Compound & Space group & System & Method & Result \\
\hline
hexagonal ZnS(10-10) [4H polytype] on a BaSe3(100) substrate & - & - & r2SCAN+rVV10 & work of separation W_sep 0.45 J/m²; shortest nearest-neighbor distance across the interface 2.48 Å; interface dipole potential step ΔV 0.17 eV \\
intermetallic RuRhAl12 & Amm2, No. 38 & - & hybrid DFT (HSE06) & near-Fermi-level density of states (DOS, window half-width ≈ 0.4 eV) 0.253 states/eV per atom \\
CdIn4P4Se & R3m, No. 160 & - & r2SCAN+rVV10 & CBM effective mass 0.09 mₑ \\
Ca2Ni3ZnSi4 & P-4m2 & - & DFT (r2SCAN) & real part of the relative permittivity at 633 nm -5.2; imaginary part of the relative permittivity at 633 nm 10 \\
C9H7ClN2 & P-1, No. 2 & - & r2SCAN+rVV10 & E_above_hull 274 meV per atom; cohesive energy of the solid 5.11 eV per atom; density 1.57 g/cm^3 \\
RbRu(NH3)6(ClO4)2Cl2 & R-3 & - & hybrid DFT (HSE06) & computed minimum direct energy gap 2.78 eV \\
BaPt2Sb2 (barium platinum antimonide) & C2/m, No. 12 & - & r2SCAN+rVV10 & N(E_F) 0.49 per eV per atom \\
intermetallic SmAu3Al7 & R-3c, No. 167 & (0001) surface, terminated by a half-occupied layer of Sm, with 3 Al beneath & DFT (r2SCAN) & electron work function 3.91 eV \\